DFT results

Task: estimate the r2SCAN result for SrGa<sub>3</sub>Ge (#107).
Answer: unit cell volume (Z = 2) 215.1 Å³

Q: What does HSE06 give for Na<sub>5</sub>F<sub>4</sub>Br (#87)?
A: The unit cell volume (20 atoms) is 313.9 Å³.